DFT results

| formula | functional | crystal density [g/cm3] | energy above the lowest-energy combination of other phases [meV per atom] | E_coh per atom [eV/atom] | experiment |
|---|---|---|---|---|---|
| CsCl-type thallium chloride | r2SCAN meta-GGA | 7.04 | -187 | 2.87 | density = 7004 kg/m³ (303 K), cohesive energy = 508 kJ/mol (heats of formation) |